DFT results

Q: What does PBEsol give for HfTiN<sub>2</sub>S [I4mm, no. 107] (biaxially strained by -1% in the (001) plane)?
A: The wavenumber of the lowest-lying optical phonon at the Brillouin zone centre (negative if imaginary) is 51.94 cm^-1.

Task: estimate the r²SCAN result for Ge3C [R-3m] (+1.6% biaxial strain in the (0001) plane).
Answer: wavenumber of the lowest-lying optical phonon at the Brillouin zone centre (negative if imaginary) 57.31 cm^-1